* Ti2Pd2Sn (Cmcm): r²SCAN n(Ti 3d) per atom summed over filled states 2.9, mean energy of the filled titanium 3d states measured from the Fermi level -1.77 eV, n(Pd 4d) per atom summed over filled states 9.2, mean energy of the filled palladium 4d states measured from the Fermi level -3.60 eV, n(Sn 5s) per atom summed over filled states 1.4, mean energy of the filled tin 5s states measured from the Fermi level -8.11 eV
* trigonal CoNi₂Sb₆ (No. 162): r²SCAN n(Sb 5p) per atom summed over filled states 3.3, mean energy of the filled antimony 5p states measured from the Fermi level -3.21 eV
* rhombohedral Ac₂SnI₂ (No. 166): r2SCAN+rVV10 n(Ac 6d) per atom summed over filled states 1.9, n(Ac 5f) per atom summed over filled states 0.3, Ac 5f-band center vs. VBM (occupied states) -2.09 eV, n(Sn 5s) per atom summed over filled states 1.3, Sn 5s-band center vs. VBM (occupied states) -6.18 eV, n(Sn 5p) per atom summed over filled states 3.2
* rhombohedral BiAlSe₂ (No. 166): r2SCAN+rVV10 n(Bi 6s) per atom summed over filled states 2.0, mean energy of the filled bismuth 6s states measured from the Fermi level -10.84 eV, n(Bi 6p) per atom summed over filled states 2.8, mean energy of the filled bismuth 6p states measured from the Fermi level -2.78 eV, n(Al 3p) per atom summed over filled states 1.8, n(Se 4p) per atom summed over filled states 4.6
* orthorhombic PdPt₂Bi (No. 74): r²SCAN n(Pd 4d) per atom summed over filled states 9.3, mean energy of the filled palladium 4d states measured from the Fermi level -2.81 eV, n(Pt 5d) per atom summed over filled states 9.1, mean energy of the filled platinum 5d states measured from the Fermi level -3.01 eV, n(Bi 6s) per atom summed over filled states 1.8, mean energy of the filled bismuth 6s states measured from the Fermi level -11.24 eV
* tetragonal Y₂Ni₃PdP₄ (No. 115): r²SCAN n(Y 4d) per atom summed over filled states 2.3, n(Ni 3d) per atom summed over filled states 8.8, mean energy of the filled nickel 3d states measured from the Fermi level -2.73 eV, n(Pd 4d) per atom summed over filled states 9.2, mean energy of the filled palladium 4d states measured from the Fermi level -4.24 eV, n(P 3p) per atom summed over filled states 3.7
* hexagonal Zr₄C₂SbTe (No. 187): r²SCAN n(Zr 4d) per atom summed over filled states 3.0, n(C 2p) per atom summed over filled states 3.3, mean energy of the filled carbon 2p states measured from the Fermi level -3.25 eV, n(Sb 5s) per atom summed over filled states 1.6, mean energy of the filled antimony 5s states measured from the Fermi level -9.74 eV, n(Sb 5p) per atom summed over filled states 3.6
* tetragonal CeRh₂As₂ (No. 129): r²SCAN n(As 4s) per atom summed over filled states 1.5, mean energy of the filled arsenic 4s states measured from the Fermi level -12.00 eV, n(As 4p) per atom summed over filled states 3.4, mean energy of the filled arsenic 4p states measured from the Fermi level -4.32 eV
* tetragonal LiSrMgAu₂ (No. 119): r²SCAN n(Au 5d) per atom summed over filled states 9.9, mean energy of the filled gold 5d states measured from the Fermi level -4.78 eV
* cubic MgIn₅S₈ (No. 216): r²SCAN n(In 5s) per atom summed over filled states 1.0, mean energy of the filled indium 5s states measured from the Fermi level -7.68 eV, n(In 5p) per atom summed over filled states 1.5, n(S 3p) per atom summed over filled states 4.7, mean energy of the filled sulfur 3p states measured from the Fermi level -4.50 eV
* monoclinic AgRuF₅ (No. 15): r²SCAN n(Ag 4d) per atom summed over filled states 9.9, Ag 4d-band center vs. VBM (occupied states) -1.07 eV, n(Ru 4d) per atom summed over filled states 5.6, Ru 4d-band center vs. VBM (occupied states) -3.75 eV, n(F 2p) per atom summed over filled states 5.5, F 2p-band center vs. VBM (occupied states) -4.87 eV
* monoclinic La₃Y₂Ir₂ (No. 12): r²SCAN n(Ir 5d) per atom summed over filled states 8.0, mean energy of the filled iridium 5d states measured from the Fermi level -2.72 eV
* triclinic C₂₆H₂₂CuN₄O₁₀ (No. 2): r2SCAN+rVV10 n(N 2p) per atom summed over filled states 2.6, N 2p-band center vs. VBM (occupied states) -6.57 eV, n(H 1s) per atom summed over filled states 0.6, H 1s-band center vs. VBM (occupied states) -6.46 eV, n(Cu 3d) per atom summed over filled states 9.3, Cu 3d-band center vs. VBM (occupied states) -2.09 eV
* Ca3Ti2O7 (Pbcn): r²SCAN n(Ti 3d) per atom summed over filled states 2.0, Ti 3d-band center vs. VBM (occupied states) -2.99 eV, n(O 2p) per atom summed over filled states 5.1, O 2p-band center vs. VBM (occupied states) -1.87 eV
* K2BaSb2O7 (I4/mmm): r²SCAN n(K 3p) per atom summed over filled states 6.0, K 3p-band center vs. VBM (occupied states) -11.40 eV, n(Ba 5p) per atom summed over filled states 5.9, Ba 5p-band center vs. VBM (occupied states) -9.98 eV, n(Sb 5s) per atom summed over filled states 0.7, Sb 5s-band center vs. VBM (occupied states) -8.18 eV
* Sr2AgAu4Ga3 (P-4m2): r²SCAN n(Ag 4d) per atom summed over filled states 9.9, mean energy of the filled silver 4d states measured from the Fermi level -4.80 eV, n(Au 5d) per atom summed over filled states 9.7, mean energy of the filled gold 5d states measured from the Fermi level -4.96 eV, n(Ga 4s) per atom summed over filled states 1.5, mean energy of the filled gallium 4s states measured from the Fermi level -6.33 eV
* monoclinic CuTi(PO₄)₂ (No. 11): r2SCAN+U n(Cu 3d) per atom summed over filled states 9.2, Cu 3d-band center vs. VBM (occupied states) -2.90 eV, n(Ti 3d) per atom summed over filled states 1.9, Ti 3d-band center vs. VBM (occupied states) -3.67 eV, n(P 3p) per atom summed over filled states 1.0, P 3p-band center vs. VBM (occupied states) -5.22 eV
* LaAu2Al2 (P4/nmm): r²SCAN n(La 5d) per atom summed over filled states 2.2, mean energy of the filled lanthanum 5d states measured from the Fermi level -2.27 eV, n(La 4f) per atom summed over filled states 0.1, mean energy of the filled lanthanum 4f states measured from the Fermi level -1.96 eV, n(Au 5d) per atom summed over filled states 9.5, mean energy of the filled gold 5d states measured from the Fermi level -5.36 eV
* monoclinic Ca₂Mg₃Cu₂Ga (No. 8): r²SCAN n(Cu 3d) per atom summed over filled states 9.8, mean energy of the filled copper 3d states measured from the Fermi level -3.15 eV, n(Ga 4s) per atom summed over filled states 1.7, mean energy of the filled gallium 4s states measured from the Fermi level -5.96 eV, n(Ga 4p) per atom summed over filled states 3.5, mean energy of the filled gallium 4p states measured from the Fermi level -1.75 eV
* TlAuCl3 (C2/m): r2SCAN+rVV10 n(Tl 6s) per atom summed over filled states 2.0, Tl 6s-band center vs. VBM (occupied states) -3.44 eV, n(Tl 6p) per atom summed over filled states 0.7, n(Au 5d) per atom summed over filled states 9.3, Au 5d-band center vs. VBM (occupied states) -3.06 eV, n(Cl 3p) per atom summed over filled states 5.4
* tetragonal ScPd₆Bi (No. 123): r²SCAN n(Sc 3d) per atom summed over filled states 1.6, mean energy of the filled scandium 3d states measured from the Fermi level -2.81 eV, n(Pd 4d) per atom summed over filled states 9.3, mean energy of the filled palladium 4d states measured from the Fermi level -2.87 eV, n(Bi 6s) per atom summed over filled states 1.7, mean energy of the filled bismuth 6s states measured from the Fermi level -11.35 eV
* trigonal Rb₃AgHg₂Cl₈ (No. 164): r2SCAN+rVV10 n(Cl 3p) per atom summed over filled states 5.7, Cl 3p-band center vs. VBM (occupied states) -2.23 eV
* rhombohedral Rb₃La₃PuSe₈ (No. 166): r2SCAN+rVV10 n(Pu 5f) per atom summed over filled states 5.0, Pu 5f-band center vs. VBM (occupied states) -1.15 eV, n(Se 4p) per atom summed over filled states 4.8, Se 4p-band center vs. VBM (occupied states) -1.30 eV
* cubic Sc₆Mg₂N (No. 225): r²SCAN n(Sc 3d) per atom summed over filled states 1.9, mean energy of the filled scandium 3d states measured from the Fermi level -1.10 eV, n(N 2p) per atom summed over filled states 4.3, mean energy of the filled nitrogen 2p states measured from the Fermi level -4.69 eV